Simulation summary

Task: estimate the PBEsol result for TlKSe₂ in I4/mcm.
Answer: unit cell volume 453.9 Å³ and number of formula units Z 4

Q: What does LDA give for MgAs₂O₆ in P3̄1m?
A: The unit-cell volume is 90.02 Å³ and the number of formula units Z is 1.